| compound | case | functional | remark | shift of the electron barrier (doped less clean) [eV] |
|---|---|---|---|---|
| molybdenum substitution for cobalt at the CoSi2(001)/Si(001) interface with half an atomic plane of Co | 1.69×10¹⁴ per cm² | DFT-r2SCAN | another sort of site lies lower; a lone dopant may differ; an idealized interface; this method failed its lab check | -0.15 |
| phosphorus replacing silicon at the interface between NiSi(212) and Si(001) | 0.56×10¹⁴ per cm² | DFT-r2SCAN | a nearly equal site gives another shift; an idealized interface; this method failed its lab check | -0.04 |
| Al in place of Si at the interface of MoSi2(001) on Si(110) | 1.59×10¹⁴ per cm² | DFT-HSE06 | an idealized interface; the same calculation in r2SCAN failed its lab check | -0.02 |